r²SCAN+rVV10 gives GeSi$_2$As$_3$ (space group C2/m) a pressure derivative of the band gap of -234 meV/GPa, a calculated V(dE_g/dV) of 5.22 eV, a calculated direct-gap volume deformation potential a$_V$ of 5.04 eV and a bulk modulus −V(∂P/∂V) of 22.3 GPa.
r2SCAN gives Na5InO4 (space group Pmmn) a pressure derivative of the band gap of 40.6 meV/GPa, a calculated V(dE_g/dV) of -2.26 eV, a calculated direct-gap volume deformation potential a$_V$ of -2.42 eV and a bulk modulus −V(∂P/∂V) of 55.7 GPa.
r2SCAN gives ZnMnSe2 (space group P3m1) a pressure derivative of the band gap of 49.4 meV/GPa, a calculated V(dE_g/dV) of -2.84 eV, a calculated direct-gap volume deformation potential a$_V$ of -3.01 eV, a normalized volume derivative of the magnetic moment, (V/M)(dM/dV) of 0.16 and a bulk modulus −V(∂P/∂V) of 57.5 GPa. In experiments on Zn0.5Mn0.5Se (alloy), the bulk modulus is 55 GPa (ultrasonic).
r²SCAN+rVV10 gives antifluorite Na$_2$Te a pressure derivative of the band gap of 136 meV/GPa, a calculated V(dE_g/dV) of -2.93 eV, a calculated direct-gap volume deformation potential a$_V$ of -2.93 eV and a bulk modulus −V(∂P/∂V) of 21.6 GPa.
r2SCAN predicts that K$_3$CrO$_8$ (space group I$\bar{4}$2m) has a pressure derivative of the band gap of 4.5 meV/GPa, a calculated V(dE_g/dV) of -0.18 eV, a calculated direct-gap volume deformation potential a$_V$ of -0.94 eV, a normalized volume derivative of the magnetic moment, (V/M)(dM/dV) of 0.28 and a bulk modulus −V(∂P/∂V) of 39.4 GPa.
r²SCAN+rVV10 gives KH$_3$Se$_2$O$_6$ (space group P2$_1$/c) a pressure derivative of the band gap of -35.9 meV/GPa, a calculated V(dE_g/dV) of 0.78 eV, a calculated direct-gap volume deformation potential a$_V$ of 0.51 eV and a bulk modulus −V(∂P/∂V) of 21.8 GPa.
r²SCAN+rVV10 predicts that Cd$_2$BaP$_2$ (space group P$\bar{3}$m1) has a pressure derivative of the band gap of 39.6 meV/GPa, a calculated V(dE_g/dV) of -2.33 eV, a calculated direct-gap volume deformation potential a$_V$ of -3.64 eV and a bulk modulus −V(∂P/∂V) of 58.7 GPa.
r²SCAN+rVV10 gives Li2C6H4O8S2·2H2O (space group P-1) a pressure derivative of the band gap of -31.1 meV/GPa, a calculated V(dE_g/dV) of 0.76 eV, a calculated direct-gap volume deformation potential a$_V$ of 0.86 eV and a bulk modulus −V(∂P/∂V) of 24.6 GPa.
r2SCAN predicts that Ca$_2$BaGe$_3$O$_9$ (space group P$\bar{1}$) has a pressure derivative of the band gap of 37.7 meV/GPa, a calculated V(dE_g/dV) of -2.98 eV, a calculated direct-gap volume deformation potential a$_V$ of -2.75 eV and a bulk modulus −V(∂P/∂V) of 79.0 GPa.
r²SCAN+U+rVV10 gives CaCo4(TeO3)4Cl2 (space group C2/c) a pressure derivative of the band gap of -40.2 meV/GPa, a calculated V(dE_g/dV) of 1.52 eV, a normalized volume derivative of the magnetic moment, (V/M)(dM/dV) of 0.03 and a bulk modulus −V(∂P/∂V) of 37.7 GPa.
r²SCAN+rVV10 predicts that C$_{34}$H$_{32}$CoN$_6$O$_6$ (space group P$\bar{1}$) has a pressure derivative of the band gap of -72.3 meV/GPa, a calculated V(dE_g/dV) of 1.10 eV, a calculated direct-gap volume deformation potential a$_V$ of 1.11 eV and a bulk modulus −V(∂P/∂V) of 15.3 GPa.
r2SCAN gives Ca$_3$RhC$_3$N$_3$ (space group P6$_3$/m) a pressure derivative of the band gap of -7.9 meV/GPa, a calculated V(dE_g/dV) of 0.56 eV, a calculated direct-gap volume deformation potential a$_V$ of 0.59 eV and a bulk modulus −V(∂P/∂V) of 70.4 GPa.
r²SCAN+rVV10 predicts that GeF$_2$ (space group P2$_1$2$_1$2$_1$) has a pressure derivative of the band gap of -19.0 meV/GPa, a calculated V(dE_g/dV) of 0.35 eV, a calculated direct-gap volume deformation potential a$_V$ of 0.48 eV and a bulk modulus −V(∂P/∂V) of 18.1 GPa.
r2SCAN predicts that AgCuF3 (space group P-1) has a pressure derivative of the band gap of -47.1 meV/GPa, a calculated V(dE_g/dV) of 3.45 eV, a calculated direct-gap volume deformation potential a$_V$ of 3.44 eV, a normalized volume derivative of the magnetic moment, (V/M)(dM/dV) of 0.05 and a bulk modulus −V(∂P/∂V) of 73.2 GPa.
r2SCAN gives SnCuEr$_3$S$_7$ (space group P6$_3$) (remark: 4f levels left out) a pressure derivative of the band gap of 25.4 meV/GPa, a calculated V(dE_g/dV) of -1.70 eV, a calculated direct-gap volume deformation potential a$_V$ of -1.71 eV and a bulk modulus −V(∂P/∂V) of 67.0 GPa.
r²SCAN+U predicts that Nb$_2$NiO$_6$ (space group P$\bar{1}$) has a pressure derivative of the band gap of -44.0 meV/GPa, a calculated V(dE_g/dV) of 4.23 eV, a calculated direct-gap volume deformation potential a$_V$ of 3.89 eV, a normalized volume derivative of the magnetic moment, (V/M)(dM/dV) of -0.02 and a bulk modulus −V(∂P/∂V) of 96.1 GPa.